DFT results

At the r2SCAN meta-GGA level, Sb-121 Mossbauer data on monoclinic Ge1 Sb2 Sc6 Te3 (space group C2/m, No. 12) shows a Sb Mössbauer isomer shift with respect to InSb of 1.51 mm/s, a nuclear quadrupole coupling constant of antimony of -0.34 mm/s, a principal EFG component Vzz at the Sb site of 0.77 ×10²¹ V/m² and an asymmetry parameter of the electric field gradient at Sb of 0.41. According to r2SCAN+rVV10, tetragonal Ba2 Bi3 O2 Sr5 (space group I4/mmm, No. 139) has a barium site moment of 0.10 Bohr magnetons.